DFT results

| formula | symmetry | system | functional | remark | result |
|---|---|---|---|---|---|
| CdHK$_2$S$_4$Sb | No. 2 | (010) slab, outermost layer K, subsurface K and S, from the bulk band edges | hybrid DFT (HSE06) | - | surface ionization energy 4.9 eV |
| AsCdGeP | No. 9 | (110) slab, outermost layer half a layer of As, subsurface Cd and P, from the bulk band edges | DFT (r2SCAN) | - | surface ionization energy 4.7 eV |
| CaNbO$_4$ | No. 2 | (001) slab, outermost layer 2 O, subsurface Ca, from the bulk band edges | DFT (r2SCAN) | - | surface ionization energy 7.9 eV |
| Ba$_4$HfO$_6$ | No. 167 | (10$\bar{1}$1) slab, outermost layer Ba, subsurface O, from the bulk band edges | DFT (r2SCAN) | - | surface ionization energy 4.0 eV |
| K$_3$NpO$_4$(OH)$_2$·2H$_2$O | No. 14 | (100) slab, outermost layer H, subsurface O and K, from the bulk band edges | hybrid DFT (HSE06) | - | surface ionization energy 5.3 eV |
| calcium tantalum oxynitride | No. 26 | (100) slab, outermost layer O, subsurface Ta, from the bulk band edges | hybrid DFT (HSE06) | - | surface ionization energy 6.0 eV |
| BeGeSb2 | I-42d | (001) surface, ending in half a plane of Sb over BeGe, from the bulk band edges | hybrid DFT (HSE06) | - | surface ionization energy 4.7 eV |
| SSb$_4$Te$_5$ | - | sheet | HISS | - | ionization energy 5.2 eV |
| NaPrPb | P63/mmc | (0001) surface | DFT (r2SCAN) | 4f levels left out | surface ionization energy 3.1 eV |
| Hf2TiS6 | C2/m | (20-1) surface, ending in 3 S over Hf2Ti, from the bulk band edges | hybrid DFT (HSE06) | - | surface ionization energy 6.7 eV |
| potassium lutetium sulfide | No. 166 | (0001) slab, outermost layer half a layer of K, subsurface S, from the bulk band edges | DFT (r2SCAN) | The ionisation energy lies outside the usual range, so it may be wrong | surface ionization energy 1.8 eV |
| AgF$_6$Pt | No. 2 | (01$\bar{1}$) slab, outermost layer F, subsurface F and 2 F, from the bulk band edges | hybrid DFT (HSE06) | - | surface ionization energy 9.2 eV |
| ZnBi2O4 | C2/m | (010) surface, 5.1 Å film | BEEF-vdW | - | surface ionization energy 5.2 eV |
| PbTi2O5 | Pmmn | (001) surface, ending in Pb over 2 O and 2 Ti, from the bulk band edges | DFT (r2SCAN) | - | surface ionization energy 4.8 eV |
| Br$_2$Li$_4$NNa | No. 166 | (11$\bar{2}$0) slab, 9.5 Å film | DFT-PBEsol | - | surface ionization energy 3.4 eV |
| BBe$_4$PS$_4$ | No. 160 | (11$\bar{2}$0) slab | DFT (r2SCAN) | - | surface ionization energy 5.4 eV |
| Cu2HgSiSeS3 | Cm | (110) surface, ending in half a plane of Hg over S, from the bulk band edges | DFT (r2SCAN) | - | surface ionization energy 5.0 eV |
| BaLa$_2$NiO$_5$ | No. 71 | (010) slab, outermost layer 2 O, subsurface BaLa$_2$NiO, from the bulk band edges | hybrid DFT (HSE06) | - | surface ionization energy 5.8 eV |
| NdO$_6$SbSr$_2$ | No. 14 | (10$\bar{1}$) slab, outermost layer O, subsurface O and O, from the bulk band edges | hybrid DFT (HSE06) | 4f levels left out | surface ionization energy 6.6 eV |
| F$_6$FeGa | No. 148 | (01$\bar{1}$2) slab, outermost layer half a layer of F, subsurface 2 F, FeGa, 2 F and 2 F, from the bulk band edges | hybrid DFT (HSE06) | - | surface ionization energy 11.8 eV |
| CaCl2 | P42/mnm | (100) surface, ending in Cl over Ca, from the bulk band edges | r2SCAN+rVV10 | - | surface ionization energy 8.3 eV |
| GeSb$_2$Se$_4$ | No. 166 | (0001) slab, outermost layer Se, subsurface Sb, from the bulk band edges | hybrid DFT (HSE06) | - | surface ionization energy 5.1 eV |
| ZrP2S8 | P-4n2 | (001) surface, ending in S over half a plane of S, P and S, from the bulk band edges | r2SCAN+rVV10 | - | surface ionization energy 6.3 eV |
| spinel MnO$_4$Rh$_2$ | - | (100) slab, outermost layer half a layer of Mn, subsurface 2 O, from the bulk band edges | r2SCAN+U | - | surface ionization energy 4.5 eV |